Computed values

When PtZn2Si [P6_3/mmc] is calculated with PBEsol, the unit cell volume (Z = 2) is 119.0 Å³ and the volume per atom is 14.87 Å³.

When hcp Ni is calculated with CHGNet 0.3.0 (machine-learned potential), the unit-cell volume (2 atoms) is 21.47 Å³.

We ran PBEsol on Ni2Cu3Ag [Amm2] and found that its volume of the unit cell (Z = 2) is 143.1 Å³ and its volume per atom is 11.92 Å³.

When AuCuCoSn [Pmmm] is calculated with HSE06, the unit cell volume (Z = 1) is 59.22 Å³.

We ran r2SCAN on WFe4 [I4/mmm] and found that its unit cell volume (10 atoms) is 123.6 Å³.

We ran PBEsol on Nb4CN [C2/m] and found that its cell volume V is 163.5 Å³ and its number of formula units Z is 2.

We ran r2SCAN+rVV10 on C15H14BrN2O3V [Pc] and found that its unit cell volume (72 atoms) is 733.0 Å³.

When ZrHfMoN3 [I4mm] is calculated with PBEsol, the unit cell volume is 132.8 Å³, the number of formula units Z is 2 and the volume per atom is 11.07 Å³.